Calculations on Ga4PBi2Sb in I-42m with PBE+D3(BJ) yield a conventional cell volume of 448.2 Å³, a number of formula units Z of 2 and a volume per atom of 28.01 Å³.
Calculations on Mo in No. 191 with PET-OMAD-S (machine-learned potential) yield a conventional cell volume of 46.71 Å³ and a number of atoms in the cell of 3.
With PET-OMat-S (machine-learned potential), we obtain for In6P2As3Sb in No. 156 a conventional cell volume (Z = 1) of 285.6 Å³ and a volume per atom of 23.80 Å³.
With MACE-MPA-0 (machine-learned potential), we obtain for NiPd2HfGe2 in No. 115 a conventional cell volume of 97.43 Å³ and a number of formula units Z of 1.
With r²SCAN, we obtain for Sr2RuGa in R3m a conventional cell volume (hexagonal axes) of 396.0 Å³ and a number of atoms in the cell of 12.
Calculations on Cd3S2Se in R3m with PBEsol yield a conventional cell volume (hexagonal axes, 18 atoms) of 464.5 Å³.
Calculations on Gd3CO2 in No. 71 with r²SCAN yield a conventional cell volume of 185.0 Å³ and a number of atoms in the cell of 12.
With r²SCAN, we obtain for ZnCu2O4 in No. 227 a conventional cell volume of 565.0 Å³ and a number of atoms in the cell of 56.
Calculations on zinc blende HfC with r²SCAN yield a conventional cell volume (8 atoms) of 126.6 Å³.
Calculations on Ga4P3Sb in No. 121 with GFN1-xTB (tight binding) yield a conventional cell volume of 381.4 Å³, a number of atoms in the cell of 16 and a volume per atom of 23.84 Å³.
With vdW-DF2, we obtain for V2CuGa in P21/m a conventional cell volume (Z = 2) of 116.4 Å³.
Calculations on Pb2CdSnTe4 in Cmmm with PBEsol yield a conventional cell volume of 497.3 Å³ and a number of formula units Z of 2.
Calculations on tetragonal scheelite VBiO4 with r²SCAN yield a conventional cell volume of 305.8 Å³ and a number of formula units Z of 4.
Calculations on Ni2CuMo in No. 139 with PBEsol yield a conventional cell volume of 94.01 Å³ and a number of atoms in the cell of 8.
With r²SCAN, we obtain for PtBaP2O7 in No. 62 a conventional cell volume (Z = 4) of 649.0 Å³.
Calculations on RaSr3Pb2 in Pmc21 with r²SCAN yield a conventional cell volume (Z = 2) of 503.5 Å³ and a volume per atom of 41.96 Å³.
Calculations on Ag2ScY in No. 225 with r²SCAN yield a conventional cell volume (16 atoms) of 351.0 Å³.
Calculations on RbCsTe in No. 131 with PBEsol yield a conventional cell volume of 322.4 Å³, a number of atoms in the cell of 6 and a volume per atom of 53.73 Å³.
Calculations on Al8PdSc2 in No. 123 with r²SCAN yield a conventional cell volume (Z = 1) of 188.4 Å³.
With PET-OMat-S (machine-learned potential), we obtain for RhCo3As4 in No. 6 a conventional cell volume of 112.8 Å³, a number of atoms in the cell of 8 and a volume per atom of 14.11 Å³.
Calculations on UHgO4 in No. 65 with r2SCAN+rVV10 yield a conventional cell volume of 181.3 Å³, a number of formula units Z of 2 and a volume per atom of 15.11 Å³.
With LDA, we obtain for Hg8Se3STe4 in No. 156 a conventional cell volume of 487.1 Å³ and a number of formula units Z of 1.
Calculations on delafossite InCuO2 in R-3m with PBEsol yield a conventional cell volume (hexagonal axes, 12 atoms) of 164.2 Å³.
Calculations on ReO3-type AlF3 with PBEsol yield a conventional cell volume of 47.02 Å³ and a number of atoms in the cell of 4.